Crystal; Symmetry; System; Method; Remark; DFT (RPBE) adsorption energy for O* [eV]; DFT (RPBE) adsorption energy for C* [eV]; Difference in energy of adsorption (C minus O) at the GGA-RPBE level [eV]
YFeSi; P4/nmm, no. 129; (001) facet; RPBE; relaxed again to a c axis 8% shorter than its try's; -1.54; 2.60; 4.15